Calculated properties

We ran r2SCAN+rVV10 on CaAgZnCl5 (C2/c) and found that its theoretical minimum direct band gap is 3.86 eV.